r2SCAN+U gives Fe2Mo3O8 (space group No. 8) a magnetization M of 0.0 μB per atom.
r2SCAN+rVV10 gives Hg3Cd3Sb2Br6 (space group No. 164) a magnetization M of 0.0 μB per atom.
DFT (r2SCAN) gives AsSeS (space group Fdd2) a magnetization M of 0.0 μB per atom.
DFT-PBEsol gives TaH2 (space group No. 186) a magnetization M of 0.0 μB per atom.